Computed values

crystal; method; remark; zero-frequency dielectric constant
B-Na-Al-O glass (cation ratio B:Na:Al = 69:21:10); r²SCAN; a learned potential made the glass; 5.111
Al-Li-Si-P-O glass (cation ratio Al:Li:Si:P = 50:25:13:12); r²SCAN; a learned potential made the glass; 7.234